Calculated properties

## MgNiFeSnSe4 (Pma2)
r²SCAN+rVV10 results
density ρ: 5.47 g/cm3
formation energy ΔEcp relative to the most competing phases: 80 meV per atom
atomisation energy per atom: 3.83 eV/atom
DOS(EF): 0.44 per eV per atom

## amorphous Ba31Hf28Si21Nb20 oxide
r²SCAN+rVV10 results
remark: a learned potential made the glass
density ρ: 5.626 g/cm3
Young's modulus E: 69.7 GPa
mean cation coordination number: 6.04
average bond distance: 2.292 Å
per-atom formation energy: -3.30 eV/atom

## glassy TiO2–SiO2–ZrO2–GeO2 (56 mol% TiO2, 21 mol% SiO2, 17 mol% ZrO2, 6 mol% GeO2)
r²SCAN+rVV10 results
remark: a learned potential made the glass
density ρ: 3.845 g/cm3
Young's modulus E: 98.618 GPa
mean cation coordination number: 5.254
average bond distance: 1.921 Å
per-atom formation energy: -3.169 eV/atom

## Ba5As2O2 (C2/m)
r²SCAN+rVV10 results
density ρ: 5.22 g/cm3
formation energy ΔEcp relative to the most competing phases: 69 meV per atom
atomisation energy per atom: 4.52 eV/atom

## amorphous Ta78Si22 oxide
r²SCAN+rVV10 results
remark: a learned potential made the glass
density ρ: 6.44 g/cm3

## ScAl3N4 (Amm2)
r²SCAN results
density ρ: 3.31 g/cm3
formation energy ΔEcp relative to the most competing phases: 201 meV per atom
atomisation energy per atom: 5.82 eV/atom

## Ba4Hg (I4/m)
r²SCAN results
density ρ: 4.749 g/cm3
average nearest-neighbour interatomic distance: 3.559 Å
a: 11.08 Å
length of lattice vector c: 4.275 Å
⟨dNN⟩ (Hg site, 8-fold coordination): 3.559 Å

## B3CdHf2 (R-3m)
r²SCAN results
density ρ: 10.89 g/cm3
atomisation energy per atom: 6.22 eV/atom
DOS(EF): 0.15 per eV per atom

## CCo2CrZn (P4/mmm)
r²SCAN results
density ρ: 7.52 g/cm3

## melt-quenched amorphous Fe65Ta10B25 (at.%)
r²SCAN results
remark: a learned potential made the glass
density ρ: 8.80 g/cm3

## Cu4Ga3GeSr2 (P-4m2)
r²SCAN results
density ρ: 6.31 g/cm3

## Co3In (Cmcm)
r²SCAN results
density ρ: 8.16 g/cm3
formation energy ΔEcp relative to the most competing phases: 100 meV per atom
atomisation energy per atom: 4.05 eV/atom
DOS(EF): 0.69 per eV per atom

## glassy (Ta2O5)0.792(Sc2O3)0.094(MgO)0.113
r²SCAN+rVV10 results
remark: a learned potential made the glass
density ρ: 7.332 g/cm3
Young's modulus E: 104.415 GPa
mean cation coordination number: 5.726
average bond distance: 1.989 Å
per-atom formation energy: -3.088 eV/atom

## Hg2I6LiNa (Cm)
r²SCAN results
density ρ: 5.146 g/cm3
average nearest-neighbour interatomic distance: 2.854 Å
a: 19.39 Å
b-axis length: 4.564 Å
length of lattice vector c: 8.898 Å
conventional-cell β: 102.2 degrees

## AuK4O (Cmcm)
optB86b-vdW results
density ρ: 2.92 g/cm3
formation energy ΔEcp relative to the most competing phases: 20 meV per atom
DOS(EF): 0.20 per eV per atom

## Cr4Li3O8 (P1)
r²SCAN+U results
density ρ: 4.27 g/cm3
formation energy ΔEcp relative to the most competing phases: 44 meV per atom

## As4FeOY4 (Pc)
r²SCAN+rVV10 results
density ρ: 5.68 g/cm3
formation energy ΔEcp relative to the most competing phases: 57 meV per atom
atomisation energy per atom: 5.57 eV/atom
DOS(EF): 0.16 per eV per atom

## MnNi3Si8 (Pm-3m)
r²SCAN results
density ρ: 4.84 g/cm3
formation energy ΔEcp relative to the most competing phases: 19 meV per atom
atomisation energy per atom: 4.85 eV/atom
DOS(EF): 0.29 per eV per atom

## melt-quenched amorphous Ni75B25
r²SCAN results
remark: a learned potential made the glass
density ρ: 8.29 g/cm3

## AgCdCuGeSe4 (I-4)
r²SCAN+rVV10 results
density ρ: 5.75 g/cm3
formation energy ΔEcp relative to the most competing phases: 13 meV per atom
atomisation energy per atom: 3.31 eV/atom

## Ba2PdSn (R3m)
r²SCAN+rVV10 results
density ρ: 4.89 g/cm3

## FeK6O12W2 (C2/m)
r²SCANh results
density ρ: 3.82 g/cm3
formation energy ΔEcp relative to the most competing phases: 11 meV per atom

## Bi2Te3 (Immm)
r²SCAN+rVV10 results
density ρ: 7.42 g/cm3
formation energy ΔEcp relative to the most competing phases: 99 meV per atom
atomisation energy per atom: 2.69 eV/atom
lab value: Bi2Te3 (R-3m): density 7.7 g/cm³ (300 K), cohesive energy 2.34 eV per atom (heats of formation)

## Hg2MgSSeTe (Cm)
GGA-PBEsol results
density ρ: 6.441 g/cm3
average nearest-neighbour interatomic distance: 2.604 Å
a: 22.39 Å
b-axis length: 4.342 Å
length of lattice vector c: 7.458 Å
conventional-cell β: 109.1 degrees

## Ge3Sr5 (I4/mcm)
r²SCAN results
density ρ: 4.15 g/cm3
formation energy ΔEcp relative to the most competing phases: 7 meV per atom
atomisation energy per atom: 3.24 eV/atom
DOS(EF): 0.25 per eV per atom

## CsGe4Ni12Te8 (P-6m2)
r²SCAN+rVV10 results
density ρ: 6.05 g/cm3
formation energy ΔEcp relative to the most competing phases: 45 meV per atom
atomisation energy per atom: 4.13 eV/atom
DOS(EF): 0.49 per eV per atom

## GdInSe2 (R-3m)
GGA-PBEsol results
density ρ: 6.455 g/cm3
average nearest-neighbour interatomic distance: 2.958 Å
a: 4.104 Å
length of lattice vector c: 22.75 Å
⟨dNN⟩ (In site, 6-fold coordination): 3.211 Å

## glassy Si0.82Al0.18O0.46N0.97
r²SCAN+rVV10 results
remark: a learned potential made the glass
density ρ: 2.94 g/cm3

## RuSiTa2 (P4_2/n)
r²SCAN results
density ρ: 13.05 g/cm3
formation energy ΔEcp relative to the most competing phases: 51 meV per atom
atomisation energy per atom: 7.28 eV/atom
DOS(EF): 0.47 per eV per atom

## Rb2ZnSiH6 (R-3m)
r²SCAN results
density ρ: 2.30 g/cm3
atomisation energy per atom: 2.38 eV/atom

## AlB (Cmcm)
r²SCAN results
density ρ: 3.17 g/cm3
formation energy ΔEcp relative to the most competing phases: 189 meV per atom
atomisation energy per atom: 4.75 eV/atom
DOS(EF): 0.28 per eV per atom

## AlCoFe14 (Cmmm)
r²SCAN results
density ρ: 7.65 g/cm3
formation energy ΔEcp relative to the most competing phases: 11 meV per atom
atomisation energy per atom: 4.68 eV/atom
DOS(EF): 0.48 per eV per atom